[r2SCAN meta-GGA] Cu(IO3)2 in P21, at 300 K: a-axis lattice thermal conductivity = 1.8 W/m·K, lattice thermal conductivity κl in the b direction = 1.2 W/m·K, lattice thermal conductivity along the c axis = 1.7 W/m·K